{"formula": "CsTlZn₂P₂", "sg": "P3̄m1", "xc": "PET-OMat-S (machine-learned potential)", "volume of the unit cell [Å³]": 160.3, "number of atoms in the cell": 6, "volume per atom [Å³]": 26.71}